DFT (r2SCAN) predicts that Fe3CoGa [R-3m] has a unit cell volume (hexagonal axes) of 354.6 Å³ and a number of atoms in the cell of 30.

DFT (PBEsol) gives Mg₂CdHg₅S₈ [I-42m, #121] (remark: doubtful: two programs disagree under PBEsol) a volume of the conventional unit cell of 789.0 Å³ and a number of formula units Z of 2.

HISS predicts that RhCu₄Al₅ [C2/m, #12] has a volume of the conventional unit cell of 279.9 Å³ and a number of formula units Z of 2.

DFT (PBEsol) predicts that Ge₂Sb₂Te₅ [Cm, #8] has a unit cell volume (Z = 2) of 538.4 Å³ and a volume per atom of 29.91 Å³.

DFT (PBEsol) predicts that Sb₂GaP₃ [Immm, #71] has a conventional cell volume of 237.3 Å³ and a number of atoms in the cell of 12.

PET-OMAD-S (machine-learned potential) predicts that CdHgSSe [P3m1, #156] has a unit-cell volume (4 atoms) of 106.8 Å³ and a volume per atom of 26.70 Å³.

DFT (r2SCAN) predicts that Pd₂IrSb [F-43m, #216] has a cell volume (16 atoms) of 255.8 Å³.

DFT (r2SCAN) gives Fr₂NaGaCl₅F [I4mm, #107] a volume of the unit cell of 538.3 Å³ and a number of formula units Z of 2.

DFT (r2SCAN) predicts that RhBiSb [P2₁/c, #14] has a cell volume V of 282.4 Å³, a number of atoms in the cell of 12 and a volume per atom of 23.53 Å³.

SevenNet-l3i5 (machine-learned potential) predicts that Hf₂MoPd [Cmmm, #65] has a cell volume of 146.9 Å³ and a number of atoms in the cell of 8.

DFT (PBEsol) predicts that Nb₂IrPd [P4/mmm, #123] has a cell volume V (4 atoms) of 62.72 Å³.

PET-MAD-S 1.6 (machine-learned potential) gives Mo [Im-3m] a volume of the unit cell of 31.62 Å³ and a number of atoms in the cell of 2.

HSE06+D3 gives PbPTe₃ [R-3, #148] a cell volume (hexagonal axes, 30 atoms) of 936.9 Å³ and a volume per atom of 31.23 Å³.

DFT (r2SCAN) predicts that CsGa(SO4)2 [P-3] has a unit-cell volume (12 atoms) of 178.7 Å³.

DFT (r2SCAN) predicts that Sm₁₀Au₃As₈O₁₀ [I4/m, #87] has a unit cell volume of 1200 Å³ and a number of formula units Z of 2.

DFT (r2SCAN) gives Ba₂GdReO₆ [Fm-3m, #225] a unit-cell volume (40 atoms) of 602.4 Å³.